We ran PET-OMAD-S (machine-learned potential) on orthorhombic AgLaSrSTe₂ (space group Cmcm) and found that its volume of the conventional unit cell is 677.8 Å³ and its number of formula units Z is 4.